Computed values

Q: What does r2SCAN+U give for MnFe5(PO4)6 [P1]?
A: The avg. Bader charge (Mn) is 1.97 e, the avg. Bader charge (Fe) is 2.04 e, the avg. Bader charge (P) is 3.90 e and the avg. Bader charge (O) is -1.48 e.

Q: What does r2SCAN+rVV10 give for PdSe8Cl2 [Pbca]?
A: The convex hull distance ΔE_hull is 0.0 meV per atom, the cohesive energy is 2.84 eV per atom and the mass density is 4.54 g/cc.

Task: estimate the r2SCAN with spin–orbit coupling result for Ca2LaAgSe4 [P2/m] (remark: The undoped crystal's own electrons and holes change the coefficient by 10 μV/K or more up to 10¹⁸ per cm³ at 900 K, and the second set's often at heavier doping and lower temperature too. Those values hang on the gap, and on giving electrons and holes the same relaxation time. r2SCAN usually makes a gap too narrow. HSE06 gives these bands a gap of 1.75 eV).
Answer: thermopower S (undoped, T = 900 K) -384 μV/K

Task: estimate the DFT (r2SCAN) result for Mg3Sb2O8 [R-3m].
Answer: effective mass of electrons 0.33 m₀

Task: estimate the DFT (r2SCAN) result for ThPtSn [F-43m].
Answer: highest polar LO phonon frequency 143 cm^-1

Q: What does r2SCAN with HSE06 band edges give for the H interstitial (H(i)) in MgAl2S4 [Pnma] (defect formation energy minimized over growth conditions)?
A: The formation energy with the Fermi level at midgap is 1.72 eV.

Q: What does hybrid DFT (HSE06) give for Cs2WBr2Cl4 [I4/mmm]?
A: The largest sphere-integrated W moment magnitude is 1.22 μB.

Task: estimate the DFT (r2SCAN) result for Sn4SiCGe4 [P1] (ε_biax = -1% in the (001) plane).
Answer: E_strained − E_unstrained 2.306 meV per atom and average in-plane stress (σ_xx + σ_yy)/2 (tensile > 0) -1.473 GPa

Task: estimate the a dielectric-dependent hybrid with spin–orbit coupling result for a β-In0.25Al0.75GaO3/β-AlGa0.5In0.5O3 heterostructure, (001) orientation, at the in-plane lattice constant of β-In0.25Al0.75GaO3.
Answer: conduction-band offset (β-AlGa0.5In0.5O3 minus β-In0.25Al0.75GaO3) -0.270 eV, theoretical bandgap of β-In0.25Al0.75GaO3 5.496 eV and theoretical bandgap of β-AlGa0.5In0.5O3 5.142 eV

Q: What does r2SCAN+rVV10 give for Cs3RbAu6S5 [P31m]?
A: The convex hull distance ΔE_hull is 8 meV per atom, the cohesive energy is 3.49 eV per atom, the mass density is 6.53 g/cc and the heat of formation with spin-orbit effects included is -0.714 eV per atom.

Q: What does r2SCAN+rVV10 give for ZnInGeAs3 [Cm] (at 600 kelvin)?
A: The phonon thermal conductivity along the a axis is 5.9 W/mK, the phonon thermal conductivity along b is 6.9 W/mK and the lattice part of the thermal conductivity along c is 5.6 W/mK.

Task: estimate the DFT (r2SCAN) result for CaPt2ZnSi2 [P-3m1].
Answer: intensity reflection coefficient at 450 nm 46 %, intensity reflection coefficient at 550 nm 58 %, intensity reflection coefficient at 633 nm 63 % and intensity reflection coefficient at 650 nm 64 %

Q: What does r2SCAN+rVV10 give for CsK2PdO2 [Pnnm]?
A: The largest local spin moment inside an integration sphere is 0.46 μB and the total energy of the lowest non-AM ordering minus that of the lowest AM ordering is -0.5 meV per magnetic atom.

Task: estimate the r2SCAN+rVV10 result for amorphous 71.8HfO2-21.8Y2O3-6.4Ta2O5 (mol%) (remark: a learned potential made the glass).
Answer: harmonic lattice specific heat C_V at 100 K 0.133 kJ/(kg K), harmonic lattice specific heat C_V at 150 K 0.197 kJ/(kg K), harmonic lattice specific heat C_V at 200 K 0.247 kJ/(kg K), harmonic lattice specific heat C_V at 250 K 0.284 kJ/(kg K), harmonic lattice specific heat C_V at 300 K 0.310 kJ/(kg K) and harmonic lattice specific heat C_V at 400 K 0.343 kJ/(kg K)

Q: What does r2SCAN+rVV10 give for a neutral Ta vacancy in monoclinic TaS3 [P21/m] (site 2e at 0.34 0.25 0.04, Ta-rich)?
A: The ΔE_f is 4.56 eV.

Q: What does r2SCAN+U+rVV10 shifted to the HSE06 gap give for V2O2(OH)3 [Cm]?
A: The theoretical onset–gap separation (E_onset − E_gap) is 0.17 eV, the absorption threshold for vertical transitions at α = 10 μm⁻¹ is 2.86 eV, the α_dir(589 nm) is 0.00 per μm and the theoretical maximum power conversion efficiency of a 0.5 μm thick solar cell from direct absorption is 7.8 %.

Q: What does DFT (r2SCAN) give for Sr3Hf2ZrAs6 [C2/m]?
A: The intensity reflection coefficient at 450 nm is 27 %, the intensity reflection coefficient at 550 nm is 43 %, the intensity reflection coefficient at 633 nm is 44 % and the intensity reflection coefficient at 650 nm is 44 %.

Q: What does hybrid DFT (HSE06) give for Bi vacancy in Bi2O2(SO4) [C2/c]?
A: The E(+2/+1) - E_VBM is 0.73 eV, the E_CBM - E(+2/+1) is 3.31 eV, the E(+1/-3) - E_VBM is 1.12 eV and the E_CBM - E(+1/-3) is 2.91 eV.

Task: estimate the DFT (r2SCAN) result for NaLi4Ag3F12 [Im-3].
Answer: formation energy -2.22 eV per atom

Q: What does DFT (r2SCAN) give for Zr4Cu3Au [Pmm2] (remark: elastically unstable)?
A: The 11 component of the elastic stiffness tensor in Voigt notation is 153 GPa, the 12 component of the elastic stiffness tensor in Voigt notation is 97.5 GPa, the 13 component of the elastic stiffness tensor in Voigt notation is 106 GPa, the 22 component of the elastic stiffness tensor in Voigt notation is 189 GPa, the 23 component of the elastic stiffness tensor in Voigt notation is 115 GPa and the 33 component of the elastic stiffness tensor in Voigt notation is 194 GPa.

Q: What does DFT (r2SCAN) give for Sc3AlO6 [Cmc2_1]?
A: The Sc 3d orbital occupancy per atom is 1.2, the normalized first moment of the occupied Sc 3d projected density of states about the VBM is -2.41 eV, the Al 3p orbital occupancy per atom is 0.7, the normalized first moment of the occupied Al 3p projected density of states about the VBM is -3.27 eV, the O 2p orbital occupancy per atom is 5.0 and the normalized first moment of the occupied O 2p projected density of states about the VBM is -2.01 eV.

Task: estimate the DFT (r2SCAN) result for In7AlAs8 [F-43m].
Answer: wavenumber of the lowest-lying optical phonon at the Brillouin zone centre (negative if imaginary) 44.10 cm^-1, Tr(κ_L)/3 at 300 K 16.54 W/mK and average lattice thermal conductivity of the isotopically pure crystal at 300 K 16.57 W/mK

Task: estimate the DFT (r2SCAN) result for SrAu9Zn2 [I41/amd].
Answer: magnitude of e²qQ/h at the Zn site 8.40 MHz and position of the highest-frequency peak in the zinc NQR spectrum 2.45 MHz

Task: estimate the hybrid DFT (HSE06) result for Mg2HgZnO4 [Pmn2_1].
Answer: magnetic moment 0.00 Bohr magnetons per atom